As3 B1 Ga2 In1 P1 in #8
functional: HSEsol+SOC
volume of the conventional unit cell: 327.7 Å³
number of formula units Z: 2
volume per atom: 20.48 Å³